Ba2YGeTe5 (space group Cmc21, #36) | r²SCAN+rVV10 | d_NN(Ge–Te) 2.62 Å | d_NN(Y–Te) 2.98 Å | d_NN(Ba–Te) 3.46 Å
SrSi on Si(001), with segregated Sc | DFT-r2SCAN | areal energy density of the interface 0.28 J m⁻²
chromium rhodium tungsten oxide Cr2RhWO8 (space group Cmmm, #65) | r²SCAN+U | electron effective mass 3.20 mₑ
intermetallic DyPt2In (space group P63/mmc, #194) | DFT-r2SCAN (remark: metallic, and in good metals electrons carry most of the heat) | bulk/shear modulus ratio 3.37 | compressional wave velocity 3.72 km/s | shear sound velocity 1.72 km/s | Debye-averaged speed of sound 1.93 km/s | Debye temperature (Θ_D) 212 K | theoretical minimum κ_L 0.54 W/(m K)
V5Sn (space group Cmmm) | DFT-r2SCAN | V/N 14.4 Å3/atom
zinc nickel oxide Zn2Ni3O8 (space group C2/m, #12), evaluated at temperature T = 600 K | r²SCAN+U | single-grain lattice thermal conductivity κ_l (a axis, 100 nm grain) 3.5 W/(m K) | κ_L along b in a single 100 nm grain 5.9 W/(m K) | single-grain lattice thermal conductivity κ_l (c axis, 100 nm grain) 6.7 W/(m K)
CoSi (cobalt monosilicide) (space group Immm, #71) | DFT-PBEsol | V/N 11.4 Å3/atom
Hf2ON2 (space group P1, #1) | r²SCAN + spin-orbit coupling | SOC-induced valence-band spin splitting 26 meV | conduction band spin-splitting energy 0.00 meV | CB spin-splitting coefficient α 0.08 eV Å
intermetallic Sr13Ni2 (space group P-1, #2) | DFT-r2SCAN | zz component of the Ni electric-field-gradient tensor in its principal axis system -0.41 ×10²¹ V/m² | EFG asymmetry parameter η at the Ni site 0.32 | unsigned quadrupole coupling constant (QCC) of Ni 1.59 MHz | highest zero-field quadrupole resonance frequency of the Ni nuclei 0.809 MHz
tantalum niobium titanium carbide TaNb2TiC4 (space group P3m1, #156) | DFT-r2SCAN | crystal density 7.572 g cm⁻³ | average nearest-neighbor distance ⟨d_NN⟩ 2.107 Å | a-axis lattice constant 3.649 Å | c-axis lattice parameter 8.801 Å | ⟨d_NN⟩ (Ti site, 4-fold coordination) 2.114 Å
SrCu3O4 (space group Cmmm), at 300 K | DFT-r2SCAN | median velocity of phonons carrying heat along the worst-conducting direction 1.9 km/s | κ-weighted median phonon lifetime for transport along the least conductive direction 9.1 ps
intermetallic Mg5NbIr6 (space group Immm, #71) | DFT-r2SCAN | elastic stiffness constant C11 312 GPa | elastic stiffness constant C12 128 GPa | elastic stiffness constant C13 88.7 GPa | elastic stiffness constant C22 257 GPa | elastic stiffness constant C23 128 GPa | elastic stiffness constant C33 312 GPa
gallium nitride/In0.1875Al0.4375Ga0.375N, strained to GaN (0001) | HSE06 + spin-orbit coupling | conduction band discontinuity ΔE_c (positive if higher in In0.1875Al0.4375Ga0.375N) -0.026 eV | computed bandgap of GaN 3.223 eV | computed bandgap of In0.1875Al0.4375Ga0.375N 3.272 eV
magnesium aluminum selenide MgAl2Se4 (space group Cccm, #66) | TASK (remark: doubtful) | orientationally averaged effective hole mass (harmonic average) 0.579 mₑ
intermetallic HfMoSn4 (space group I4/mcm, #140), 119Sn Mössbauer resonance | DFT-r2SCAN | tin isomer shift referenced to SnO2 or CaSnO3 2.00 mm/s | quadrupole splitting (QS) at the Sn site 1.53 mm/s | zz component of the Sn electric-field-gradient tensor in its principal axis system -18.0 ×10²¹ V/m² | EFG asymmetry parameter η at the Sn site 0.35
vanadium chromium iron silicide VCrFeSi (space group F-43m, #216) | DFT-r2SCAN | plasma energy 2.86 eV | root-mean-square Fermi velocity 2.60 ×10⁵ m/s | electrical resistivity times electron MFP 17.2 ×10⁻¹⁶ Ω m² | degree of spin polarization of the current -100 %
strontium calcium bismuth fluoride SrCaBiF2 (space group I4mm, #107) | DFT-r2SCAN | zz component of the F electric-field-gradient tensor in its principal axis system -1.44 ×10²¹ V/m² | EFG asymmetry parameter η at the F site 0.23
MgO (magnesium oxide), C interstitial defect (C_i) | DD-RSH-CAM | zero-phonon line energy E_ZPL for capture of an electron by the defect with charge +1 4.45 eV | d_FC (electron capture, initial charge state +1) 1.84 eV | luminescence band maximum for radiative capture of an electron by the defect with charge +1 2.60 eV | FWHM at 300 K of the luminescence from electron capture by a centre of charge +1 1.14 eV
NdMnGeH (space group P4/nmm) | DFT-r2SCAN | d_NN(Nd–H) 2.39 Å | d_NN(Mn–Ge) 2.56 Å
Ba6AsP3 (space group R3, #146), hole carriers | HSE06 + spin-orbit coupling | thermopower at 300 K for a doping level of 1e+18 cm⁻³ 693 μV K⁻¹ | thermopower at 300 K for a doping level of 1e+19 cm⁻³ 494 μV K⁻¹ | thermopower at 300 K for a doping level of 1e+20 cm⁻³ 298 μV K⁻¹ | thermopower at 300 K for a doping level of 1e+21 cm⁻³ 111 μV K⁻¹
SrCu4Au8 (space group I4/mmm) | DFT-r2SCAN | zz component of the Sr electric-field-gradient tensor in its principal axis system 0.37 ×10²¹ V/m² | EFG asymmetry parameter η at the Sr site 0.00 | unsigned quadrupole coupling constant (QCC) of Sr 2.72 MHz | highest zero-field quadrupole resonance frequency of the Sr nuclei 0.453 MHz | zz component of the Cu electric-field-gradient tensor in its principal axis system 2.89 ×10²¹ V/m² | EFG asymmetry parameter η at the Cu site 0.63
KMgCl2F (space group P4/mmm, #123) | DFT-HSE06 | computed electronic band gap 6.75 eV
titanium tantalum antimonide Ti5TaSb2 (space group P-4m2, #115) | DFT-r2SCAN | local magnetic moment on Ta -0.05 μ_B | local magnetic moment on Sb -0.04 μ_B
mercury nickel iodide HgNi2I6 (space group P-31m, #162) | r²SCAN+U+rVV10 | magnetic moment 0.00 μB/atom